| crystal | space group | functional | result |
|---|---|---|---|
| As6 Br1 Ca4 Cl1 O24 Pb6 | P-3, trigonal | HSE06 | volume of the unit cell (42 atoms) 658.7 Å³ |
| Ca1 Sc2 Zn6 | P6/mmm, hexagonal | optB88-vdW | volume of the unit cell 163.6 Å³; number of formula units Z 1 |
| CoCu | P2/m | MEAM (force field) | volume of the unit cell 93.06 Å³; number of atoms in the cell 8 |
| Hf1 Pd1 Pt1 Y1 | F-43m, cubic | vdW-DF2 | volume of the unit cell (16 atoms) 340.0 Å³ |